Simulation summary

When monoclinic LiCrP₂S₆ (C2/c, #15) is calculated with r2SCAN+rVV10, the maximum sphere-projected spin moment is 2.76 μB.